Computed values

When Al3C (space group R-3m) is calculated with DFT-PBEsol, the electronic density of states near the Fermi level (within about 0.4 eV) is 0.245 states/eV per atom.
When Y3Au2Zn4 (space group C2/m) is calculated with DFT-r2SCAN, the 44 component of the elastic stiffness tensor in Voigt notation is 38.4 GPa, the 55 component of the elastic stiffness tensor in Voigt notation is 34.1 GPa, the 66 component of the elastic stiffness tensor in Voigt notation is 39.0 GPa, the 15 component of the elastic stiffness tensor in Voigt notation is -19.0 GPa, the 25 component of the elastic stiffness tensor in Voigt notation is -8.6 GPa and the 35 component of the elastic stiffness tensor in Voigt notation is -17.5 GPa.
When TaNbWMo (space group P4mm) is calculated with OFR2, the mean atomic volume is 16.5 A^3/atom.
When La2Ir7 (space group R-3m) is calculated with DFT-r2SCAN, the 11 component of the elastic stiffness tensor in Voigt notation is 301 GPa, the 12 component of the elastic stiffness tensor in Voigt notation is 180 GPa, the 13 component of the elastic stiffness tensor in Voigt notation is 140 GPa, the 33 component of the elastic stiffness tensor in Voigt notation is 374 GPa, the 44 component of the elastic stiffness tensor in Voigt notation is 63.1 GPa and the 14 component of the elastic stiffness tensor in Voigt notation is 22.2 GPa.